Calculated properties

Compound	Space group	Functional	Plasma energy ħω_p [eV]	rms Fermi velocity ⟨v_F²⟩^(1/2) [×10⁵ m/s]	Figure of merit ρ0λ [×10⁻¹⁶ Ω m²]	Lowest plasma frequency ωp [eV]	Maximum plasma frequency [eV]	ρλ along the most favorable axis [×10⁻¹⁶ Ω m²]
FeMnGe	P6̄2m	r2SCAN meta-GGA	3.12	2.88	21.4	2.89	3.53	14.7
ScPd5Si	P4/mmm	r2SCAN meta-GGA	3.82	7.54	26.2	3.50	3.98	24.5
PuIBr	C2/m	r2SCAN+rVV10	0.64	0.95	162	0.12	0.80	104
La2Cu15Ag2	R-3m	r2SCAN meta-GGA	3.60	3.67	15.6	3.18	4.32	11.4
Zn₂Au₄AgCu	R3̄m	r2SCAN meta-GGA	8.21	12.7	9.57	7.11	8.70	8.69
Pd4SiAs	Pnma	r2SCAN meta-GGA	3.37	4.26	21.1	3.01	3.56	18.6
La₃PSe₂	P3̄m1	r2SCAN+rVV10	4.51	6.92	17.4	4.44	4.64	16.6
GaIn₃Pt₄Sr₂	P4̄m2	r2SCAN meta-GGA	4.47	6.26	16.4	3.07	5.02	12.9